Simulation summary

r2SCAN+rVV10 gives InScS3 in P21/m a field gradient Vzz (Sc) of 0.91 ×10²¹ V/m², a field gradient's asymmetry (Sc) of 0.71, a quadrupole coupling size (Sc) of 4.84 MHz, a highest NQR line (Sc) of 0.981 MHz, a field gradient Vzz (In) of 15.3 ×10²¹ V/m² and a field gradient's asymmetry (In) of 0.55. DFT (r2SCAN) gives ZnNa2P2O7 in P42/mnm a field gradient Vzz (Zn) of 3.15 ×10²¹ V/m², a field gradient's asymmetry (Zn) of 0.00, a quadrupole coupling size (Zn) of 9.30 MHz, a highest NQR line (Zn) of 2.79 MHz, a field gradient Vzz (P) of 6.35 ×10²¹ V/m² and a field gradient's asymmetry (P) of 0.32. DFT (r2SCAN) predicts that SnTi2Zn2O7 in Cmc21 has a field gradient Vzz (Zn) of -1.22 ×10²¹ V/m², a field gradient's asymmetry (Zn) of 0.81, a quadrupole coupling size (Zn) of 3.61 MHz, a highest NQR line (Zn) of 0.984 MHz, a field gradient Vzz (Ti) of 3.11 ×10²¹ V/m² and a field gradient's asymmetry (Ti) of 0.19. DFT (r2SCAN) predicts that Ga2Ag2SeS3 in C2 has a field gradient Vzz (Se) of -18.7 ×10²¹ V/m² and a field gradient's asymmetry (Se) of 0.82. r2SCAN+rVV10 predicts that CaAg2TlCl8 in P2/m has a field gradient Vzz (Tl) of 13.7 ×10²¹ V/m², a field gradient's asymmetry (Tl) of 0.16, a field gradient Vzz (Ag) of -3.13 ×10²¹ V/m², a field gradient's asymmetry (Ag) of 0.83, a field gradient Vzz (Ca) of -0.70 ×10²¹ V/m² and a field gradient's asymmetry (Ca) of 0.96. DFT (r2SCAN) predicts that CuLi2NaH4 in I-42m has a field gradient Vzz (H) of 0.63 ×10²¹ V/m², a field gradient's asymmetry (H) of 0.39, a quadrupole coupling size (H) of 0.044 MHz and a highest NQR line (H) of 0.037 MHz. r2SCAN+rVV10 predicts that YSbTe in Pnma has a field gradient Vzz (Y) of -2.20 ×10²¹ V/m², a field gradient's asymmetry (Y) of 0.55, a field gradient Vzz (Sb) of -38.4 ×10²¹ V/m², a field gradient's asymmetry (Sb) of 0.16, a quadrupole coupling size (Sb) of 505 MHz and a highest NQR line (Sb) of 151 MHz. DFT (r2SCAN) predicts that CoSc2GeSi in C2/m has a field gradient Vzz (Co) of 4.35 ×10²¹ V/m², a field gradient's asymmetry (Co) of 0.50, a quadrupole coupling size (Co) of 44.2 MHz, a highest NQR line (Co) of 9.22 MHz, a field gradient Vzz (Ge) of 9.82 ×10²¹ V/m² and a field gradient's asymmetry (Ge) of 0.19.